Calculated properties

At the r2SCAN level, GaMg₂Rh₄Si [P4/mmm] shows a calculated band gap of 0.00 eV.

At the DD-RSH-CAM level, As₄Mg₂SiSn [I4̄] ((100) plane strained biaxially by +2%, remaining dimensions unchanged) shows a calculated band gap of 1.51 eV.

According to HSE06, NiAsP [P21/c] has a calculated band gap of 0.00 eV.

At the r2SCAN+rVV10 level, Br₆NaRu [P4₂/m] shows a calculated band gap of 0.53 eV.

At the HSE06 level, Li₄PmTe₈Tm₃ [R3̄m] (remark: 4f levels left out) shows a calculated band gap of 1.56 eV.

At the HSE06+D3(BJ) level, C₁₂H₁₂S₄ [P2₁/c] (pressurized to 0.5 GPa) shows a calculated band gap of 2.32 eV.

According to HSE06, At₂OTa [C2/m] has a calculated band gap of 1.38 eV.

At the HSE06 level, Bi₂O₆ScTl [R3] shows a calculated band gap of 3.62 eV.

According to r2SCAN, BNa₃O₈P₂ [C2/c] has a calculated band gap of 6.04 eV.

According to HSE06, Ge₃N₁₆Si₉ [P1] has a calculated band gap of 5.55 eV.

At the HSE06 level, Mg2In2O5 [P63/mmc] shows a calculated band gap of 2.91 eV.

At the r2SCAN0 level, CoF₂ [P4₂/mnm] shows a calculated band gap of 6.47 eV.